DFT results

| compound | space group | system | functional | remark | metastable (0/+1) donor level above the valence band [eV] |
|---|---|---|---|---|---|
| gallium(III) nitride (GaN) | - | P replacing N paired with Cd replacing Ga | r2SCAN | Cd_Ga–P_N can rearrange into a lower defect | 0.00 |
| rhombohedral lanthanum aluminum oxide | R-3c | oxygen–aluminum divacancy | r2SCAN | the host may rearrange around v_Al–v_O(+1); a level of v_Al–v_O may be missing | 0.19 |